DFT results

Crystal, Space group, System, Functional, Remark, Minimum atomic pair distance r_min [Å]
Cs2PuO2Cl4, "C2/m, #12", "(001) slab, 5.9 Å film", DFT (PBEsol), "doubtful: the run may have ended in a false, metastable or unconverged electronic or spin state", 1.757
BaPt2Sb2, "C2/m, #12", -, r2SCAN meta-GGA, -, 2.708